{"compound": "WSe3", "space_group": "Pm-3m", "method": "DFT (PBEsol)", "conventional cell volume (Z = 1) [Å³]": 116.9}
{"compound": "Y5Sc", "space_group": "P-62m", "method": "DFT (r2SCAN)", "conventional cell volume [Å³]": 193.1, "number of formula units Z": 1}
{"compound": "Pd6SbTe2", "space_group": "I4mm", "method": "HISS", "volume of the conventional unit cell [Å³]": 340.8, "number of atoms in the cell": 18, "volume per atom [Å³]": 18.94}
{"compound": "In2Li2GeS6", "space_group": "Cc", "method": "r2SCAN+D3", "volume of the unit cell [Å³]": 982.1, "number of formula units Z": 4, "volume per atom [Å³]": 22.32}